Computed values

According to DFT-LDA, niobium metal (Nb) has a cell volume V of 34.15 Å³ and a number of atoms in the cell of 2.
According to r²SCAN+rVV10, Ti4Co3Cu [Pmmm] (remark: doubtful) has a conventional cell volume (8 atoms) of 107.9 Å³.
According to r²SCAN, Sr2Cu2O5 [Pbam] has a cell volume V (18 atoms) of 220.9 Å³ and a volume per atom of 12.27 Å³.
At the r²SCAN level, TlRuO3 [R-3] shows a conventional cell volume (hexagonal axes) of 503.1 Å³, a number of atoms in the cell of 30 and a volume per atom of 16.77 Å³.
According to r²SCAN, Zn2Hg2S3Te [R3m] has a conventional cell volume (hexagonal axes) of 601.1 Å³ and a number of formula units Z of 3.
At the GGA-PBE level, magnesium metasilicate (MgSiO3) [Pnma] shows a conventional cell volume of 167.6 Å³, a number of formula units Z of 4 and a volume per atom of 8.378 Å³.
According to MS1, GaAl3N2Sb2 [P3m1] (remark: doubtful: it relaxed to a cell whose proportions differ from the given one's by over 8%) has a conventional cell volume of 137.1 Å³, a number of formula units Z of 1 and a volume per atom of 17.14 Å³.
According to MACE-MPA-0 (machine-learned potential), CeCoNiAs2 [P4/nmm] has a cell volume (10 atoms) of 162.7 Å³.
At the r²SCAN level, Sn5GeSi6C4 [Fmm2] shows a unit cell volume of 1198 Å³ and a number of formula units Z of 4.
At the r²SCAN level, Ti8GeSi7 [Pm] shows a volume of the unit cell of 238.1 Å³ and a number of atoms in the cell of 16.
According to r²SCAN+U, Cr5O8 [C2] has a unit cell volume of 510.1 Å³, a number of formula units Z of 4 and a volume per atom of 9.810 Å³.
According to GGA-PBEsol, Ir2AlGaO8 [Imm2] has a volume of the unit cell of 239.9 Å³ and a number of atoms in the cell of 24.